| Crystal | Symmetry | Method | one-third of the trace of the electron mobility tensor at 300 K [cm²/(V s)] | Electron mobility (⊥ c, 300 K) [cm²/(V s)] | Electron mobility parallel to c at 300 K [cm²/(V s)] | p-type carrier mobility at 300 K (orientational average) [cm²/(V s)] | μh,ab (300 K) [cm²/(V s)] | c-axis hole mobility at 300 K [cm²/(V s)] |
|---|---|---|---|---|---|---|---|---|
| K2Be2PAs | P-6m2, No. 187 | PBEsol on HSE06 bands+SOC | 84.39 | 98.91 | 55.36 | 48.66 | 72.97 | 0.037 |